First-principles data

| Formula | Symmetry | Theory | Result |
|---|---|---|---|
| monoclinic W2Nb2O11 | C2/m, #12 | r2SCAN+rVV10 | cell volume (Z = 2) 388.8 Å³ |
| tetragonal CdZn3Se4 | I-42m, #121 | r2SCAN+D4 | unit cell volume 372.5 Å³; number of formula units Z 2 |